First-principles data

According to DFT-LDA, F6 Hf1 Sr1 (#225) (started as R-3) has a calculated direct gap Eg,dir of 7.051 eV. According to AM05, Mg3 Pb3 Se5 Te1 (#156) has a calculated direct gap Eg,dir of 1.262 eV. According to HSE06 hybrid DFT, Cs6 F2 O8 S1 Te1 (#216) (+3% biaxial strain in the (111) plane, other dimensions held) has a calculated direct gap Eg,dir of 4.024 eV, an E_strained − E_unstrained of 5.643 meV atom⁻¹ and an average in-plane stress (σxx + σyy)/2 (tensile > 0) of 1.286 GPa. At the r²SCAN+D3(BJ)-ATM level, Ca1 Cu2 Si1 Te4 (#121) shows a calculated direct gap Eg,dir of 1.676 eV. At the HSE06 hybrid DFT level, F6 K1 Rh1 Sr1 (#149) (+1% biaxial strain in the (11-20) plane) shows a calculated direct gap Eg,dir of 4.530 eV. According to DSH+SOC, Lu1 Nb1 O8 Si2 (#82) (on the lattice of ScSi2NbO8) has a calculated direct gap Eg,dir of 5.557 eV. At the HSE06 hybrid DFT level, ordered Sc₀.₅In₀.₂₅Al₀.₂₅N (#160) shows a calculated direct gap Eg,dir of 2.779 eV. At the HSE06 hybrid DFT level, As2 O6 Ra1 (#162) shows a calculated direct gap Eg,dir of 5.467 eV. At the DFT-LDA level, monoclinic Y₂O₃ (#12) (+0.75% uniaxial strain along [100]) shows a calculated direct gap Eg,dir of 4.115 eV. Measurements on unstrained Y2O3 (Ia-3) find a band gap of 5.7 eV. According to GW (G0W0 from LDA), Se1 Sr1 (#225) (on the lattice of BaSe) has a calculated direct gap Eg,dir of 3.286 eV. In experiments on unstrained Se1 Sr1 (NaCl structure, Fm-3m), the smallest direct gap is 4.47 eV (2 K, at X). According to r²SCAN+rVV10, I2 O2 Pb2 Sr1 (#12) (+3% biaxial strain in the (001) plane, other dimensions held) has a calculated direct gap Eg,dir of 2.886 eV. At the HSE06+D3 level, a freestanding sheet of In1 S1 Sb1 (#8) (1 layer) shows a calculated direct gap Eg,dir of 2.042 eV. According to HISS, ordered In₀.₂Ga₀.₈P (#160) (-2% uniaxial strain along [0001]) has a calculated direct gap Eg,dir of 2.233 eV. According to DFT (PBEsol), the (100) facet of avogadrite (KBF₄) (13.0 Å film) has a calculated direct gap Eg,dir of 7.319 eV. According to HSE06 hybrid DFT, Mg2 Pb2 Se5 Sn1 (#139) has a calculated direct gap Eg,dir of 0.622 eV. At the revPBE0 level, Ag2ZnSiSeTe3 (Cm) shows a calculated direct gap Eg,dir of 1.633 eV.